Calculated properties

According to r2SCAN, MnCoIrGe (F-43m) has a magnetisation of 1.12 T and a spin polarisation at Fermi level of 83 %. According to r2SCAN with HSE06 band edges, Si_{V} in Ba2VN3 (Cmce) (remark: further charges may be stable) has a transition level above valence band (0/-1) of 0.67 eV and a transition level below conduction band (0/-1) of 1.73 eV. According to r2SCAN, Li2AgAl2 (R-3m) has a mean Bader charge (Li) of 0.84 e, a mean Bader charge (Ag) of -2.39 e and a mean Bader charge (Al) of 0.35 e. At the HSE06 level, NiGaS2 (I212121) shows a calculated band gap of 1.44 eV.